First-principles data

r2SCAN+rVV10 gives the indium tantalate (110)/cubic cadmium sulfide (110) interface a work of separation (WoS) of 0.52 J/m², a minimum distance across the interface d_min of 2.29 Å and a dipole-induced potential shift at the interface of -0.05 eV.
r2SCAN+rVV10 gives the Sm₂O₂Se(011̄1)/tin dioxide (100) interface a work of separation (WoS) of 0.964 J/m², a minimum distance across the interface d_min of 2.05 Å and a dipole-induced potential shift at the interface of -1.36 eV.
r2SCAN+rVV10 predicts that the InGaSb₂(100) [zincblende (110)]/potassium bismuthide (101̄0) interface has a work of separation (WoS) of 0.55 J/m² and a minimum distance across the interface d_min of 2.87 Å.
r2SCAN+rVV10 predicts that the PdCoO₂(011̄2)/platinum(110) interface, lattice match 3 has a work of separation (WoS) of 2.45 J/m², a minimum distance across the interface d_min of 2.04 Å and a Φ(PdCoO₂) − Φ(Pt) of -0.232 eV.
r2SCAN+rVV10 gives the iron platinum (001)/LaPb₃(110) interface a work of separation (WoS) of 2.29 J/m², a minimum distance across the interface d_min of 2.69 Å and a Φ(FePt) − Φ(LaPb₃) of 0.52 eV.
r2SCAN+rVV10 gives the interface between rhodium(111) and yttrium orthoaluminate (100) (remark: this method failed a lab check: a work of adhesion's change between two substrates) an interfacial cleavage energy of 1.54 J/m², a work of adhesion Wad (at most 2γ_metal) of 1.54 J/m² and a wetting angle θ of 115 degrees.
r2SCAN+rVV10 gives the vanadium nitride (100)/palladium monotelluride (101̄0) interface a work of separation (WoS) of 0.79 J/m², a minimum distance across the interface d_min of 2.86 Å and a Φ(VN) − Φ(PdTe) of -1.19 eV.
r2SCAN+rVV10 predicts that the Zr₃GeO₈(101)/dicalcium silicate (010) interface has a work of separation (WoS) of 2.24 J/m², a minimum distance across the interface d_min of 2.02 Å and a dipole-induced potential shift at the interface of 0.991 eV.
r2SCAN+rVV10 gives Pmmn RuB2(110) on I4/mmm Ba2ZrO4(001) (remark: this method failed a lab check: work of separation) a work of separation (WoS) of 1.15 J/m².
r2SCAN+rVV10 gives the beryllium sulfide (110)/indium phosphide (110) interface a work of separation (WoS) of 0.290 J/m², a minimum distance across the interface d_min of 2.28 Å and a dipole-induced potential shift at the interface of 0.444 eV.
r2SCAN+rVV10 gives the boron phosphide (110)/boron phosphate (100) interface a work of separation (WoS) of 0.505 J/m², a minimum distance across the interface d_min of 1.48 Å and a dipole-induced potential shift at the interface of -1.07 eV.
r2SCAN+rVV10 gives Fm-3m Co(100) on Fm-3m Ir(100) a work of separation (WoS) of 5.08 J/m², a minimum distance across the interface d_min of 2.35 Å and a Φ(Co) − Φ(Ir) of -1.20 eV.
r2SCAN+rVV10 gives the osmium(101̄0)/tungsten carbide (101̄0) interface a work of separation (WoS) of 5.74 J/m², a minimum distance across the interface d_min of 1.92 Å and a Φ(Os) − Φ(WC) of -0.413 eV.
r2SCAN+rVV10 predicts that Cu(001) on CdF2(111) (fluorite structure) (remark: this method failed a lab check: a work of adhesion's change between two substrates) has an interfacial cleavage energy of 0.84 J/m², a work of adhesion Wad (at most 2γ_metal) of 0.84 J/m² and a wetting angle θ of 126 degrees.
r2SCAN+rVV10 gives the copper(111)/TaNi₃(010) interface, lattice match 4 a work of separation (WoS) of 3.82 J/m², a minimum distance across the interface d_min of 2.25 Å and a Φ(Cu) − Φ(TaNi₃) of 0.128 eV.
r2SCAN+rVV10 gives Ag(001) on ZrO2(111) (baddeleyite structure) (remark: this method failed a lab check: a work of adhesion's change between two substrates) an interfacial cleavage energy of 0.71 J/m², a work of adhesion Wad (at most 2γ_metal) of 0.71 J/m² and a wetting angle θ of 117 degrees. In experiments on Ag on ZrO2, the work of adhesion is 0.43 J/m² (liquid metal).
r2SCAN+rVV10 predicts that C2/m Ga4GeO8(001) on Pbam PbZrO3(001) has a work of separation (WoS) of 1.88 J/m², a minimum distance across the interface d_min of 1.94 Å and a dipole-induced potential shift at the interface of 2.74 eV.
r2SCAN+rVV10 predicts that the cesium zirconium chloride (111)/tin disulfide (0001) interface has a work of separation (WoS) of 0.240 J/m², a minimum distance across the interface d_min of 3.72 Å and a dipole-induced potential shift at the interface of -0.128 eV.
r2SCAN+rVV10 predicts that the zirconium(0001)/aluminum diboride (101̄1) interface has a work of separation (WoS) of 4.05 J/m², a minimum distance across the interface d_min of 2.34 Å and a Φ(Zr) − Φ(AlB₂) of -0.08 eV.
r2SCAN+rVV10 gives the osmium(0001)/cobalt disilicide (111) interface a work of separation (WoS) of 4.61 J/m², a minimum distance across the interface d_min of 2.32 Å and a Φ(Os) − Φ(CoSi₂) of 0.112 eV.
r2SCAN+rVV10 predicts that the Bi₂Te₂Se(0001)/indium arsenide (111)A interface has a work of separation (WoS) of 0.38 J/m² and a minimum distance across the interface d_min of 3.19 Å.
r2SCAN+rVV10 gives Fm-3m HfN(100) on F-43m BN(100) (remark: this method failed a lab check: work of separation) a work of separation (WoS) of 3.12 J/m².
r2SCAN+rVV10 gives the lithium(110)/iron palladium (101) interface, lattice match 2 a work of separation (WoS) of 2.25 J/m², a minimum distance across the interface d_min of 2.46 Å and a Φ(Li) − Φ(FePd) of -1.36 eV.
r2SCAN+rVV10 gives Cmcm SrSn(010) on P63/mmc RhTe(10-10) a work of separation (WoS) of 1.05 J/m², a minimum distance across the interface d_min of 3.13 Å and a Φ(SrSn) − Φ(RhTe) of -2.67 eV.
r2SCAN+rVV10 gives the silver(100)/AgScO₂(011̄2) interface (remark: this method failed a lab check: work of separation) a work of separation (WoS) of 1.04 J/m².
r2SCAN+rVV10 predicts that the MnIr(110)/Fe₃Al₂Si₄(001) interface has a work of separation (WoS) of 5.90 J/m², a minimum distance across the interface d_min of 2.37 Å and a Φ(MnIr) − Φ(Fe₃Al₂Si₄) of 0.21 eV.
r2SCAN+rVV10 gives the triclinic HZO(001) [baddeleyite (001)]/ferroelectric orthorhombic zirconia(100) interface a work of separation (WoS) of 3.44 J/m², a minimum distance across the interface d_min of 2.15 Å and a dipole-induced potential shift at the interface of 0.01 eV.
r2SCAN+rVV10 predicts that the zirconium(0001)/aluminum nitride (0001)B interface, lattice match 4 (remark: this method failed a lab check: work of separation) has a work of separation (WoS) of 4.58 J/m².
r2SCAN+rVV10 gives the Mn₂Au(103)/MgSe₂(100) interface, lattice match 2 (remark: this method failed a lab check: work of separation) a work of separation (WoS) of 1.76 J/m².
r2SCAN+rVV10 gives the SiGe(110)/Ba₃As₂O₈(011̄2) interface a work of separation (WoS) of 1.43 J/m², a minimum distance across the interface d_min of 1.59 Å and a dipole-induced potential shift at the interface of 1.14 eV.
r2SCAN+rVV10 predicts that the AlInP₂(100) [zincblende (110)]/InGaO₃(112̄0) interface has a work of separation (WoS) of 1.80 J/m², a minimum distance across the interface d_min of 1.72 Å and a dipole-induced potential shift at the interface of 1.49 eV.
r2SCAN+rVV10 predicts that the ditantalum nitride (101̄0)/Pd₇Se₄(100) interface has a work of separation (WoS) of 3.60 J/m², a minimum distance across the interface d_min of 2.46 Å and a Φ(Ta₂N) − Φ(Pd₇Se₄) of -0.75 eV.